{"formula": "Zr-Ni-In compound ZrNi₉In₂", "sg": "R3̄m, No. 166", "case": "neutral vacant Ni site (VNi), 3b position, fractional coordinates (0, 0, 0.5), nickel-rich conditions", "xc": "r2SCAN meta-GGA", "unrelaxed formation energy [eV]": 0.90, "change of net moment [μB]": 0.6}
{"formula": "Fe4Co2SnSi", "sg": "P-4m2", "xc": "r2SCAN meta-GGA", "plasma frequency [eV]": 5.45, "rms Fermi velocity [×10⁵ m/s]": 4.73, "resistivity times mean free path [×10⁻¹⁶ Ω m²]": 10.3, "lowest plasma frequency [eV]": 5.21, "highest plasma frequency [eV]": 5.56, "resistivity times mean free path along best axis [×10⁻¹⁶ Ω m²]": 9.88}
{"formula": "Na₂GaVF₈ (sodium gallium vanadium fluoride)", "sg": "Cmmm, No. 65", "xc": "HSE06 hybrid DFT", "sizes of the largest moments within atomic spheres (V) [μB]": 1.50}
{"formula": "Fm3̄m HfB₁₂(110)/P2₁/c TaON(100) junction, fit 2", "xc": "r2SCAN+rVV10", "remark": "this method failed a lab check: work of separation", "work of separation [J/m²]": 2.12}
{"formula": "diamond cubic Si", "sg": "Fd3̄m, No. 227", "case": "Ge at a substitutional site next to Zn at a substitutional site (GeSi–ZnSi)", "xc": "HSE06 hybrid DFT", "transition level above valence band (+1/0) [eV]": 0.02, "transition level below conduction band (+1/0) [eV]": 1.12, "transition level above valence band (0/-1) [eV]": 0.32, "transition level below conduction band (0/-1) [eV]": 0.83, "transition level above valence band (-1/-2) [eV]": 0.67, "transition level below conduction band (-1/-2) [eV]": 0.48}
{"formula": "Na₃Li₃MnBr₈ (sodium lithium manganese bromide)", "sg": "R3̄m, No. 166", "xc": "r2SCAN+U+rVV10", "field gradient's asymmetry (Mn)": 0.00, "quadrupole coupling size (Mn) [MHz]": 3.33, "highest NQR line (Mn) [MHz]": 0.998}
{"formula": "TlHg₂UBr₆ (thallium mercury uranium bromide)", "sg": "Fm3̄m, No. 225", "xc": "r2SCAN+U", "electron density of states mass [m_e]": 15, "effective density of conduction states at 300 K [per cm³]": 1.4e+21, "distance to the next conduction band of its spin [eV]": 0.00, "hole mass [m_e]": 3.3, "hole density of states mass [m_e]": 7.0, "effective density of valence states at 300 K [per cm³]": 4.6e+20}
{"formula": "In-Bi compound In₃Bi₂", "sg": "C2/c, No. 15", "xc": "r2SCAN+rVV10", "band centre from the Fermi level (filled shells, Bi 6p) [eV]": -2.67}
{"formula": "Y-Ni-Al compound YNi₅Al₂", "sg": "I4/mmm, No. 139", "xc": "DFT (PBEsol)", "energy of formation [eV/atom]": -0.48}
{"formula": "BaCdS₂ (barium cadmium sulfide)", "sg": "Pnma, No. 62", "case": "negative charge carriers (e⁻)", "xc": "r2SCAN+SOC", "Seebeck coefficient at 300 K (doping 1e+18 per cm³) [μV/K]": -355, "Seebeck coefficient at 300 K (doping 1e+19 per cm³) [μV/K]": -171, "Seebeck coefficient at 300 K (doping 1e+20 per cm³) [μV/K]": -53}
{"formula": "Si₂N₂O glass", "case": "Bi on the Si site (BiSi), site-averaged", "xc": "r2SCAN meta-GGA", "remark": "the same calculation in HSE06 failed its lab check in oxides; a learned potential made the glass", "transition level above valence band (+1/0) [eV]": 0.53, "transition level above valence band (0/-1) [eV]": 0.53, "transition level above valence band (-1/-2) [eV]": 3.37, "transition level above valence band (+1/-1) [eV]": 0.53}
{"formula": "Ba₂MgPuO₆ (barium magnesium plutonium oxide)", "sg": "Fm3̄m, No. 225", "xc": "r2SCAN+U", "quadrupole coupling size (Mg) [MHz]": 0.069, "highest NQR line (Mg) [MHz]": 0.021, "field gradient Vzz (O) [×10²¹ V/m²]": 3.37, "field gradient's asymmetry (O)": 0.52, "quadrupole coupling size (O) [MHz]": 2.09, "highest NQR line (O) [MHz]": 0.597}
{"formula": "tetragonal FeTe", "sg": "P4/nmm", "xc": "r2SCAN0", "energy of formation [eV/atom]": -0.47}
{"formula": "AsS₂", "sg": "P2₁, No. 4", "case": "H at an interstitial site (Hᵢ)", "xc": "HSE06 hybrid DFT", "remark": "further charges may be stable", "transition level above valence band (+1/-1) [eV]": 1.42, "transition level below conduction band (+1/-1) [eV]": 0.64}
{"formula": "Fm3̄m KF(100)/P6₃mc InN(112̄0) junction", "xc": "r2SCAN+rVV10", "work of separation [J/m²]": 0.474, "shortest distance across [Å]": 2.19, "interface dipole [eV]": -2.24}
{"formula": "GeSn2S5Se", "sg": "P3m1", "xc": "DFT-LDA", "volume [Å³/atom]": 21.3}
{"formula": "LiLa2RuO6", "sg": "P21/c", "xc": "HSE06 hybrid DFT", "calculated least direct gap [eV]": 2.55, "calculated band gap with spin-orbit coupling [eV]": 2.54}
{"formula": "La5Ga2Te2", "sg": "Cmce", "xc": "r2SCAN+rVV10", "field gradient Vzz (Ga) [×10²¹ V/m²]": 4.27, "field gradient's asymmetry (Ga)": 0.10, "quadrupole coupling size (Ga) [MHz]": 17.7, "highest NQR line (Ga) [MHz]": 8.85, "field gradient Vzz (Te) [×10²¹ V/m²]": -0.54, "field gradient's asymmetry (Te)": 0.30}
{"formula": "Ni2CuSn", "sg": "Fm-3m", "xc": "AM05", "density of states within about 0.2 eV of the Fermi level [states/eV per atom]": 0.549, "mean Fermi velocity [10⁵ m/s]": 6.090}
{"formula": "Mn₃Si₅ (manganese silicide)", "sg": "P4̄n2, No. 118", "xc": "r2SCAN meta-GGA", "resistivity times mean free path along worst axis [×10⁻¹⁶ Ω m²]": 244, "spin polarisation of current [%]": -100}
{"formula": "Sc3ZrFe8", "sg": "R3m", "xc": "r2SCAN meta-GGA", "elastic constant (C11) [GPa]": 241, "elastic constant (C12) [GPa]": 83.4, "elastic constant (C13) [GPa]": 76.5, "elastic constant (C33) [GPa]": 248, "elastic constant (C44) [GPa]": 70.7, "elastic constant (C14) [GPa]": -11.1}
{"formula": "Li₂ScPaSe₄ (lithium scandium protactinium selenide)", "sg": "P2/m, No. 10", "xc": "r2SCAN meta-GGA", "states at Fermi level with spin-orbit coupling [per eV per atom]": 0.44}
{"formula": "Ba-Mg-In-Sn compound Ba₂Mg₄InSn₃", "sg": "P4̄m2, No. 115", "case": "119Sn Mössbauer spectrum", "xc": "r2SCAN meta-GGA", "mean isomer shift against CaSnO3 or SnO2 [mm/s]": 1.91}
{"formula": "Ce₂TiReN₆ (cerium titanium rhenium nitride)", "sg": "P2₁/c, No. 14", "xc": "r2SCAN meta-GGA", "unscreened plasma energy of free electrons [eV]": 2.59, "least unscreened plasma energy over polarisations [eV]": 2.32, "lowest plasmon [eV]": 13.90, "sunlight absorbed by an opaque piece [%]": 55, "daylight through a 10 nm film [%]": 26, "width of hyperbolic range [eV]": 0.00}
{"formula": "Ti₃₀WMo₆N₃₉ (titanium tungsten molybdenum nitride)", "sg": "P3̄1m, No. 162", "xc": "DFT (PBEsol)", "energy of formation [eV/atom]": -1.62}
{"formula": "K4IBr3", "sg": "Cmmm", "xc": "r2SCAN+rVV10", "energy above hull [meV/atom]": 8, "cohesive energy [eV/atom]": 3.10, "density [g/cm³]": 2.94, "formation energy with spin-orbit coupling [eV/atom]": -1.894}
{"formula": "Li₃PuSe₃ (lithium plutonium selenide)", "sg": "R3̄, No. 148", "xc": "HSE06 hybrid DFT", "calculated least direct gap [eV]": 2.61}
{"formula": "C6H6Cl2KNO3S", "sg": "P21/c", "xc": "r2SCAN+rVV10", "bulk modulus [GPa]": 16}
{"formula": "CeICl", "sg": "P6₃mc, No. 186", "xc": "r2SCAN+U", "energy of formation [eV/atom]": -2.02}
{"formula": "LaIn₂Ge (lanthanum indium germanide)", "sg": "P4mm, No. 99", "xc": "r2SCAN meta-GGA", "reflectance (450 nm) [%]": 57, "reflectance (550 nm) [%]": 55, "reflectance (633 nm) [%]": 57, "reflectance (650 nm) [%]": 57}
{"formula": "Li₆AsSb", "sg": "P6̄m2, No. 187", "xc": "PET-OMat-S (machine-learned potential)", "bulk modulus [GPa]": 31}
{"formula": "Ca₁₀V₆O₂₅ (calcium vanadium oxide)", "sg": "P6̄, No. 174", "xc": "r2SCAN meta-GGA", "remark": "signs depend on the cell's orientation", "second-harmonic coefficient (d11) [pm/V]": -1.34, "second-harmonic coefficient (d22) [pm/V]": 0.75}